Calculated properties

CoTlF6 (P-1, No. 2) was studied in HSE06 hybrid DFT, where its unit-cell volume equals 117.8 Å³ and its number of atoms in the cell equals 8.
Li5Mo7N12 (Pm) was studied in r2SCAN meta-GGA, where its volume of the unit cell equals 224.4 Å³, its number of formula units Z equals 1 and its volume per atom equals 9.350 Å³.
zinc blende silicon carbide was studied in DFT (PBE), where its unit cell volume (8 atoms) equals 84.40 Å³.
Within GFN1-xTB (tight binding), rhombohedral bismuth selenide (R-3m, No. 166) is found to have a unit cell volume (hexagonal axes) of 385.2 Å³ and a number of formula units Z of 3.
BaO3 (P-421m) was studied in r2SCANh, where its volume of the conventional unit cell (8 atoms) equals 115.5 Å³.
Within r2SCAN meta-GGA, CaTi2O5 (Cmcm) is found to have a unit cell volume of 374.4 Å³ and a number of formula units Z of 4.
G-phase Fe16Ta6Si7 was studied in r2SCAN meta-GGA, where its unit cell volume (116 atoms) equals 1437 Å³.
PtSnS2Se2 (P-3m1, No. 164) was studied in HSE06+D3(BJ), where its cell volume V equals 125.6 Å³ and its number of formula units Z equals 1.
In2TeSe2 (P6_1, No. 169) was studied in r2SCAN+rVV10, where its unit cell volume equals 950.4 Å³ and its number of atoms in the cell equals 30.
Within r2SCAN meta-GGA, Mg5S4Te (I-4m2, No. 119) is found to have a conventional cell volume (20 atoms) of 492.3 Å³.
Within MACE-MPA-0 (machine-learned potential), face-centered cubic zinc is found to have a conventional cell volume of 60.13 Å³ and a number of atoms in the cell of 4.
Within r2SCAN meta-GGA, AlGaSeS (R3m, No. 160) is found to have a unit cell volume (hexagonal axes, 12 atoms) of 288.8 Å³.
Within r2SCAN meta-GGA, AlPt5Cr2 (Pbam, No. 55) is found to have a volume of the conventional unit cell (Z = 2) of 234.9 Å³.
MnAgF4 (P-1, No. 2) was studied in r2SCAN+U+rVV10, where its unit cell volume (Z = 1) equals 74.46 Å³.
Within r2SCAN meta-GGA, HfTiO4 (C2/m) is found to have a cell volume (24 atoms) of 304.3 Å³.
Within r2SCAN meta-GGA, Mn5NbTi4 (P4/mmm, No. 123) is found to have a unit cell volume (Z = 1) of 139.4 Å³.
Within r2SCAN meta-GGA, In3AlP3As (Amm2) is found to have a cell volume of 399.1 Å³, a number of atoms in the cell of 16 and a volume per atom of 24.95 Å³.
Within r2SCAN meta-GGA, Fe4ZrP12 (Im-3, No. 204) is found to have a unit cell volume of 460.0 Å³ and a number of formula units Z of 2.
La3Ni2O6 (I4/mmm) was studied in DFT (PBEsol), where its volume of the unit cell equals 294.1 Å³ and its number of atoms in the cell equals 22.
Within PW91, B2 cobalt aluminide is found to have a cell volume (Z = 1) of 23.26 Å³.
Within DFT (PBEsol), Hf2NS (P63/mmc) is found to have a volume of the unit cell (Z = 2) of 112.1 Å³.
Within r2SCAN meta-GGA, VTiSiC (P-3m1, No. 164) is found to have a unit cell volume of 96.00 Å³ and a number of atoms in the cell of 8.
Within PET-OMAD-S (machine-learned potential), Ru3LaSiSb (P-6m2, No. 187) is found to have a unit-cell volume (Z = 1) of 108.1 Å³.
Within r2SCAN-L, Pb3SnRh2 (Pn-3m, No. 224) is found to have a cell volume V of 288.4 Å³ and a number of formula units Z of 2.